Computed values

r²SCAN run on FeNiIr intermetallic [Imm2] finished: plasma frequency = 2.10 eV, rms band velocity at the Fermi level = 1.51 ×10⁵ m/s, ρλ = 18.9 ×10⁻¹⁶ Ω m², smallest intraband plasma frequency = 1.86 eV, Drude plasma energy (maximum over directions) = 2.25 eV, best-axis ρλ = 16.6 ×10⁻¹⁶ Ω m²